CoFe2B2 (space group Cmmm, orthorhombic); r2SCAN; plasma frequency anisotropy ω_p,mid/ω_p,max along the principal axes 0.94; α_sol (flat surface) 42 %; visible light transmittance of a film 10 nm thick 28 %; plasmonic quality factor −ε_1/ε_2 at 633 nm 0.00; spectral reflectance at 633 nm 46 %; reflectivity difference ΔR between polarisations at λ = 633 nm 0 points
TiAu3Te4 (space group P-43m, cubic); r2SCAN; plasma frequency anisotropy ω_p,mid/ω_p,max along the principal axes 1; α_sol (flat surface) 65 %; visible light transmittance of a film 10 nm thick 42 %; plasmonic quality factor −ε_1/ε_2 at 633 nm 0.00; spectral reflectance at 633 nm 46 %; reflectivity difference ΔR between polarisations at λ = 633 nm 0 points
shandite In2Co3S2; r2SCAN (remark: only rough, in a semimetal); plasma frequency anisotropy ω_p,mid/ω_p,max along the principal axes 0.94
YTaB4 (space group Pbam); r2SCAN; plasma frequency anisotropy ω_p,mid/ω_p,max along the principal axes 0.71; α_sol (flat surface) 52 %; visible light transmittance of a film 10 nm thick 27 %; plasmonic quality factor −ε_1/ε_2 at 633 nm 0.00; spectral reflectance at 633 nm 45 %; reflectivity difference ΔR between polarisations at λ = 633 nm 1 points
WSi (space group P4/nmm, tetragonal); r2SCAN; plasma frequency anisotropy ω_p,mid/ω_p,max along the principal axes 1; α_sol (flat surface) 47 %; visible light transmittance of a film 10 nm thick 16 %; plasmonic quality factor −ε_1/ε_2 at 250 nm 0.00; spectral reflectance at 250 nm 49 %; reflectivity difference ΔR between polarisations at λ = 250 nm 9 points
ReAlO4 (space group Cmmm, orthorhombic); r2SCAN; plasma frequency anisotropy ω_p,mid/ω_p,max along the principal axes 0.90; α_sol (flat surface) 77 %; visible light transmittance of a film 10 nm thick 89 %; plasmonic quality factor −ε_1/ε_2 at 633 nm 0.00; spectral reflectance at 633 nm 21 %; reflectivity difference ΔR between polarisations at λ = 633 nm 21 points
Al10Ru2Pr (space group Cmcm, orthorhombic); r2SCAN; plasma frequency anisotropy ω_p,mid/ω_p,max along the principal axes 0.98; α_sol (flat surface) 43 %; visible light transmittance of a film 10 nm thick 14 %; plasmonic quality factor −ε_1/ε_2 at 532 nm 0.00; spectral reflectance at 532 nm 57 %; reflectivity difference ΔR between polarisations at λ = 532 nm 5 points
Al3Ni2Ge (space group Pnma, orthorhombic); r2SCAN; plasma frequency anisotropy ω_p,mid/ω_p,max along the principal axes 0.86; α_sol (flat surface) 31 %; visible light transmittance of a film 10 nm thick 47 %; plasmonic quality factor −ε_1/ε_2 at 800 nm 3.15; spectral reflectance at 800 nm 87 %; reflectivity difference ΔR between polarisations at λ = 800 nm 1 points
BaAu3Sn4 (space group P4/mmm); r2SCAN; plasma frequency anisotropy ω_p,mid/ω_p,max along the principal axes 1; α_sol (flat surface) 34 %; visible light transmittance of a film 200 nm thick 0.00 %; plasmonic quality factor −ε_1/ε_2 at 555 nm 0.30; spectral reflectance at 555 nm 59 %; reflectivity difference ΔR between polarisations at λ = 555 nm 3 points
Sc17Ti18N36 (space group C2/m); r2SCAN; plasma frequency anisotropy ω_p,mid/ω_p,max along the principal axes 0.97; α_sol (flat surface) 50 %; visible light transmittance of a film 10 nm thick 67 %; plasmonic quality factor −ε_1/ε_2 at 633 nm 0.00; spectral reflectance at 633 nm 12 %; reflectivity difference ΔR between polarisations at λ = 633 nm 6 points